{"compound": "P₂Pd₁₅", "space_group": "R3̄, no. 148", "method": "r²SCAN", "bare plasma frequency ω_pl [eV]": 3.05, "Fermi-surface rms average of v_F [×10⁵ m/s]": 3.97, "λ × ρ_0 [×10⁻¹⁶ Ω m²]": 22.6, "smallest principal plasma frequency [eV]": 2.96, "highest plasma frequency ω_p in any direction [eV]": 3.09, "resistivity–mean free path product along the best axis [×10⁻¹⁶ Ω m²]": 22.2}
{"compound": "amorphous Si₉C₆₀O₈H₂₃ (2.259 g/cm3)", "method": "r²SCAN+rVV10", "remark": "a learned potential made the glass", "harmonic c_V at 100 K [J/(g K)]": 0.194, "harmonic c_V at 150 K [J/(g K)]": 0.354, "harmonic c_V at 200 K [J/(g K)]": 0.517, "harmonic c_V at 250 K [J/(g K)]": 0.677, "harmonic c_V at room temperature [J/(g K)]": 0.829, "harmonic c_V at 400 K [J/(g K)]": 1.10}
{"compound": "At₂Cs₂K₂O", "space_group": "I4/mmm, no. 139", "system": "in the Cs₂Rb₂OAt₂ lattice", "method": "PBE0", "softest optical mode frequency at q = 0 (negative if unstable) [cm^-1]": 27.18}
{"compound": "BiRh₂Sr₅", "space_group": "I4/mcm, no. 140", "method": "r²SCAN", "main component V_zz of the EFG tensor at Rh [×10²¹ V/m²]": -2.90, "(V_xx − V_yy)/V_zz at the Rh site": 0.02, "main component V_zz of the EFG tensor at Bi [×10²¹ V/m²]": 3.16, "(V_xx − V_yy)/V_zz at the Bi site": 0.00, "modulus of the bismuth nuclear quadrupole coupling e²Qq/h [MHz]": 32.3, "highest zero-field quadrupole resonance frequency of the Bi nuclei [MHz]": 5.38}
{"compound": "Mo₂O₁₁P₂", "space_group": "Pc, no. 7", "method": "r²SCAN+U", "G-modulus [GPa]": 35, "elastic modulus [GPa]": 88}
{"compound": "CdMg₂Te₅Zn₂", "space_group": "I4̄m2, no. 119", "system": "N at the Te position, 2c position, (x, y, z) = (0, 0.5, 0.25), growth chemical potentials minimizing the defect's E_form", "method": "r²SCAN+rVV10 with HSE06 band edges", "E_form (E_F at midgap) [eV]": 1.11}
{"compound": "CHf₃N₃Zr", "space_group": "Pm3̄m, no. 221", "method": "HSE", "density of electronic states g(E) within roughly 0.2 eV on either side of the Fermi level [states/eV per atom]": 0.215, "Voigt–Reuss–Hill shear modulus [GPa]": 199.4, "Hill Young's modulus E_H [GPa]": 481.9, "C11 [GPa]": 588.0, "C12 [GPa]": 119.0, "C44 [GPa]": 178.9}
{"compound": "AuBaMg", "space_group": "P6̄m2, no. 187", "method": "PET-OMAD-S (machine-learned potential)", "softest optical mode frequency at q = 0 (negative if unstable) [cm^-1]": 51.06}
{"compound": "In₃LaO₉Y₂", "space_group": "P6₃cm, no. 185", "method": "r²SCAN", "G-modulus [GPa]": 60, "elastic modulus [GPa]": 159}
{"compound": "NiO₆Sr₂W", "space_group": "I4/m, no. 87", "system": "start: r²SCAN", "method": "spin-polarised G0W0 from r²SCAN", "lowest empty d level relative to the conduction band minimum (G0W0 on top of r²SCAN) [eV]": 0.00}
{"compound": "CTi₂Zn₂", "space_group": "R3̄m, no. 166", "method": "r²SCAN", "N(E_F) [per eV per atom]": 0.38}
{"compound": "InNV₂", "space_group": "P6₃/mmc, no. 194", "system": "in the Ti₂InN lattice", "method": "LDA", "density of electronic states g(E) within roughly 0.2 eV on either side of the Fermi level [states/eV per atom]": 0.965}
{"compound": "V5SiC2", "space_group": "I4/mcm", "system": "(101) surface, ending in V over V and C and, on the other side, ending in V over C", "method": "r²SCAN", "mean specific surface energy [J/m2]": 3.21, "average isotropic surface stress (positive = tensile) [N/m]": 2.0}
{"compound": "B₂O₃-I", "method": "r²SCAN", "remark": "without LO-TO splitting", "ω_max(Γ) [cm^-1]": 1477}
{"compound": "Al3GaN2As2", "space_group": "Amm2", "method": "LDA", "density of electronic states g(E) within roughly 0.2 eV on either side of the Fermi level [states/eV per atom]": 0.175}
{"compound": "As₄BeMgSn₂", "space_group": "I4̄, no. 82", "system": "electrons", "method": "r²SCAN+SOC", "remark": "The undoped crystal's own electrons and holes change the coefficient by 10 μV/K or more up to 10¹⁸ per cm³ at 900 K, and the second set's often at heavier doping and lower temperature too. Those values hang on the gap, and on giving electrons and holes the same relaxation time. r2SCAN usually makes a gap too narrow. HSE06 gives these bands a gap of 1.20 eV", "Seebeck coefficient S at room temperature and doping concentration 1e+18 cm⁻³ [uV/K]": -378, "Seebeck coefficient S at room temperature and doping concentration 1e+19 cm⁻³ [uV/K]": -193, "Seebeck coefficient S at room temperature and doping concentration 1e+20 cm⁻³ [uV/K]": -65, "Seebeck coefficient S at room temperature and doping concentration 1e+21 cm⁻³ [uV/K]": -36}
{"compound": "Al₄C₅Ti₂", "space_group": "R3̄m, no. 166", "method": "r²SCAN", "closest Al–C contact distance [Å]": 1.90, "closest Ti–C contact distance [Å]": 2.23}
{"compound": "CaIrLa₂O₆", "space_group": "P2₁/c, no. 14", "method": "r²SCAN", "formation energy from the elements [eV/atom]": -2.80}
{"compound": "Ba5Sb2O2", "space_group": "P4/mmm", "system": "electrons", "method": "HSE06+SOC", "Seebeck coefficient S at T = 900 K and doping concentration 1e+18 cm⁻³ [uV/K]": -386, "Seebeck coefficient S at T = 900 K and doping concentration 1e+19 cm⁻³ [uV/K]": -302, "Seebeck coefficient S at T = 900 K and doping concentration 1e+20 cm⁻³ [uV/K]": -135}
{"compound": "Se₅Si₂Sr₂", "space_group": "P2₁/c, no. 14", "method": "r²SCAN+rVV10", "closest Si–Se contact distance [Å]": 2.25, "closest Sr–Se contact distance [Å]": 3.07}
{"compound": "Mn₅N₄O", "space_group": "Immm, no. 71", "method": "r²SCAN", "bare plasma frequency ω_pl [eV]": 4.25, "Fermi-surface rms average of v_F [×10⁵ m/s]": 4.56, "λ × ρ_0 [×10⁻¹⁶ Ω m²]": 13.0, "smallest principal plasma frequency [eV]": 3.31, "highest plasma frequency ω_p in any direction [eV]": 5.53, "resistivity–mean free path product along the best axis [×10⁻¹⁶ Ω m²]": 8.19}
{"compound": "IrNbSi", "space_group": "F4̄3m, no. 216", "method": "GGA-PBEsol", "formation energy from the elements [eV/atom]": -0.74}
{"compound": "Hf₃S₄Te₂", "space_group": "P3m1, no. 156", "method": "MS2", "density of electronic states g(E) within roughly 0.2 eV on either side of the Fermi level [states/eV per atom]": 0.242}
{"compound": "KCu2H3Se2O10", "space_group": "C2/m", "method": "r²SCAN+U", "on-site magnetic moment m_Cu [Bohr magnetons]": 0.75}